1. ZrNi4Zn (F-43m): MS-B86bl unit cell volume 302.9 Å³, number of atoms in the cell 24
2. NbSe2Cl2 (C2/m): PBE unit-cell volume 587.6 Å³, number of atoms in the cell 20
3. BaCaAuP (F-43m): r2SCAN unit cell volume (Z = 4) 429.8 Å³
4. Al6P2AsSb3 (P3m1): vdW-DF3-opt2 volume of the unit cell (12 atoms) 304.0 Å³
5. BaSrSn2S4 (P2/m): WC unit cell volume 217.0 Å³, number of atoms in the cell 8, volume per atom 27.13 Å³
6. tin difluoride (SnF2) (P41212): PET-MAD-S 1.6 (machine-learned potential) cell volume V (12 atoms) 216.3 Å³
7. BaSrAu2Sn (C2): HSE06 unit cell volume (10 atoms) 291.9 Å³
8. Nb2NF7 (C2/m): r²SCAN+D4 volume of the unit cell 616.0 Å³, number of atoms in the cell 40, volume per atom 15.40 Å³